First-principles data

We ran r2SCAN on AgAuSe4 (space group P2/c) and found that its average Bader charge of Ag is 0.35 e, its average Bader charge of Au is 0.15 e and its average Bader charge of Se is -0.13 e. We ran r2SCAN on Pt2MnLa (space group R-3m) and found that its average Bader charge of La is 1.66 e, its average Bader charge of Mn is 0.85 e and its average Bader charge of Pt is -1.26 e. We ran r2SCAN+U on NiV2O10P2 (space group P2_1/c) and found that its average Bader charge of Ni is 1.43 e, its average Bader charge of V is 2.24 e, its average Bader charge of P is 3.90 e and its average Bader charge of O is -1.37 e. We ran r2SCAN+rVV10 on Bi6PbS10 (space group R-3m) and found that its average Bader charge of Pb is 1.05 e, its average Bader charge of Bi is 1.32 e and its average Bader charge of S is -0.90 e. We ran r2SCAN on ScHf3Al8 (space group P3m1) and found that its average Bader charge of Sc is 1.38 e, its average Bader charge of Hf is 0.88 e and its average Bader charge of Al is -0.50 e. We ran r2SCAN on Rh7Ru2Ni2 (space group P-1) and found that its average Bader charge of Ni is 0.16 e, its average Bader charge of Ru is 0.17 e and its average Bader charge of Rh is -0.09 e. We ran r2SCAN on RhLa2Si3 (space group P6/mmm) and found that its average Bader charge of La is 1.52 e, its average Bader charge of Rh is -1.26 e and its average Bader charge of Si is -0.60 e. We ran r2SCAN on HfCo4Ir (space group F-43m) and found that its average Bader charge of Hf is 1.71 e, its average Bader charge of Co is -0.15 e and its average Bader charge of Ir is -1.12 e.